Simulation summary

orthorhombic HfGa<sub>2</sub>O<sub>5</sub> in Cmcm was studied in r²SCAN, where its volume equals 12 Å³/atom.